MgAu2Zn (P6_3/mmc) | DFT-r2SCAN | Bader partial charge averaged over Mg sites 1.63 e | Bader partial charge averaged over Au sites -1.05 e | Bader partial charge averaged over Zn sites 0.48 e
MgNi2TaO6 (R3) | DFT-r2SCAN | D(E) averaged from about 0.2 eV below to about 0.2 eV above EF 0.215 states/eV per atom | spin polarisation near the Fermi level 100 % | largest atomic spin magnetic moment 1.332 Bohr magnetons
FeRh2In (P4/mmm), at 6 GPa | DFT-PBEsol | minimum optical phonon frequency ω_min at the Γ point (imaginary modes negative) 143.2 1/cm
ScAl3N4 (Cm), electron transport | HSE06+SOC | maximum power factor per unit relaxation time (PF/τ) for Seebeck magnitudes ≥ 100 μV/K at 300 K 2.3 ×10¹⁰ W/(m K² s)
ReRuOs (P2_1/m), (30-1) surface | DFT-r2SCAN | WF 4.80 eV
Ca3Pt4Ga7 (C2/m) | DFT-r2SCAN | plasma frequency 3.84 eV | Fermi velocity vF (rms) 5.62 ×10⁵ m/s | ρλ 19.9 ×10⁻¹⁶ Ω m² | minimum unscreened plasma frequency 2.71 eV | max. plasma freq. 5.14 eV | ρλ along the most favorable axis 11.7 ×10⁻¹⁶ Ω m²
Ni5O8 (R-3m) | DFT-r2SCAN | Curie point 386 K | mean-field ordering temperature 534 K | Curie-Weiss temperature θCW -550 K | magnon band width 166 meV
MnIr4CuAl2 (P4/mmm) | GAM | D(E) averaged from about 0.4 eV below to about 0.4 eV above EF 0.664 states/eV per atom | largest atomic spin magnetic moment 3.655 Bohr magnetons